DFT results

Mg3ZnO4 (space group Cm) was studied in DFT (r2SCAN), where its energy of formation equals -2.56 eV/atom.